r2SCAN + SOC run on Rh2O3(II)-type Ga2O3, CB electrons finished: highest power factor over relaxation time (300 K) = 2.0 ×10¹⁰ W/(m K² s), highest power factor over relaxation time (600 K) = 5.6 ×10¹⁰ W/(m K² s), highest power factor over relaxation time (900 K) = 10 ×10¹⁰ W/(m K² s)
r2SCAN + SOC run on CsGa3 in I-4m2, #119, p-type carriers (remark: The undoped crystal's own electrons and holes change the coefficient by 10 μV/K or more up to 10¹⁹ per cm³ at 600 K and up to 10²⁰ at 900 K, and the second set's often at heavier doping and lower temperature too. Those values hang on the gap, and on giving electrons and holes the same relaxation time. r2SCAN usually makes a gap too narrow. HSE06 gives these bands a gap of 0.43 eV) finished: highest power factor over relaxation time (300 K) = 35 ×10¹⁰ W/(m K² s), highest power factor over relaxation time (600 K) = 71 ×10¹⁰ W/(m K² s), highest power factor over relaxation time (900 K) = 83 ×10¹⁰ W/(m K² s)